At the DFT-HSE06 level, a random mixed crystal of Mo0.75W0.25Se2 [P6_3/mmc] shows a calculated Eg (with SOC) of 1.40 eV, a calculated direct band gap of 1.84 eV and a calculated bowing parameter b of the energy gap of 0.01 eV.
According to r2SCAN+rVV10, Sn5Sb4As [I4/mmm] has an unscreened Drude plasma frequency ħω_p of 7.68 eV, a lowest principal unscreened plasma frequency of 7.55 eV, a lowest plasmon frequency of 14.99 eV, a LSPR quality factor −ε′/ε″ (λ = 633 nm) of 1.2, a solar energy absorption of an opaque layer of 18 % and a T_vis of a 10 nm film of 12 %.